First-principles data

At the r2SCAN level, hexagonal PaPtSn (P-62m, no. 189) shows a unit cell volume of 201.4 Å³, a number of formula units Z of 3 and a volume per atom of 22.38 Å³.
At the PBEsol level, rhombohedral Sn₃Ge₁₂Si (R3m, no. 160) shows a unit cell volume (hexagonal axes) of 1191 Å³ and a number of formula units Z of 3.
According to optB86b-vdW, orthorhombic SbSeBr (Pnma, no. 62) has a unit cell volume (Z = 4) of 374.9 Å³.
According to PBE, triclinic HfSn(PO₄)₂ (P1, no. 1) has a unit cell volume (Z = 1) of 189.2 Å³.
According to HISS, orthorhombic BeCdSeTe (Pmm2, no. 25) has a unit cell volume (4 atoms) of 100.3 Å³ and a volume per atom of 25.07 Å³.
According to r2SCAN+rVV10, trigonal BaIn₂Ge₂As₂ (P-3m1, no. 164) has a unit cell volume (7 atoms) of 193.8 Å³.
According to r2SCAN, Mg3Nb6O11 (P-3m1) has a unit cell volume of 236.4 Å³, a number of atoms in the cell of 20 and a volume per atom of 11.82 Å³.
According to r2SCAN+rVV10, rhombohedral TeSe₂ (R-3m, no. 166) has a unit cell volume (hexagonal axes) of 498.2 Å³ and a number of formula units Z of 6.
According to r2SCAN, orthorhombic Ba₃Ga₂N₄ (Pnna, no. 52) has a unit cell volume (36 atoms) of 655.6 Å³ and a volume per atom of 18.21 Å³.
According to r2SCAN+rVV10, monoclinic C₁₆H₁₆CuN₂S₄ (P2₁/c, no. 14) has a unit cell volume of 868.9 Å³ and a number of formula units Z of 2.
At the PET-MAD-S 1.6 (machine-learned potential) level, γ-TiCu (P4/nmm, no. 129) shows a unit cell volume (4 atoms) of 56.54 Å³.
According to PET-MAD-S 1.6 (machine-learned potential), trigonal AgPd₆AuSn₄ (P-3m1, no. 164) has a unit cell volume of 208.9 Å³ and a number of atoms in the cell of 12.